Computed values

| Compound | Space group | Functional | Volume of the conventional unit cell [Å³] | Number of atoms in the cell |
|---|---|---|---|---|
| YTaGe | I4/mmm, tetragonal | GGA-PBEsol | 245.3 | 12 |